DFT results

R-3m Sb(0001) on I4/mcm TlInSe2(110) | r2SCAN+rVV10 with HSE06 band edges (remark: this method failed a lab check: a barrier's change between two metals on one substrate) | Schottky barrier height for holes: 0.46 eV
a-SiO2/HfTl interface | r2SCAN with HSE06 band edges (remark: a learned potential made the glass; doubtful) | Schottky barrier height for holes: 5.228 eV
As(0001)/GaF3(0001) | r2SCAN+rVV10 with HSE06 band edges (remark: this method failed a lab check: a barrier's change between two metals on one substrate) | Schottky barrier height for holes: 7.61 eV
a-ZrO2/largely disordered IrZr interface | r2SCAN with HSE06 band edges (remark: a learned potential made the glass; doubtful) | Schottky barrier height for holes: 4.114 eV
a-SiO2/MnW interface | r2SCAN with HSE06 band edges (remark: a learned potential made the glass; doubtful) | Schottky barrier height for holes: 5.03 eV
amorphous Sc0.5Zr0.5O1.5N0.17 on GaN | r2SCAN with hybrid band edges (remark: a learned potential made the glass) | valence band offset (hole barrier): 0.571 eV
a-Al2O3/Au3Be interface | r2SCAN with HSE06 band edges (remark: a learned potential made the glass; doubtful) | Schottky barrier height for holes: 4.038 eV
a-HfO2/OsRe interface | r2SCAN with HSE06 band edges (remark: a learned potential made the glass; doubtful) | Schottky barrier height for holes: 3.64 eV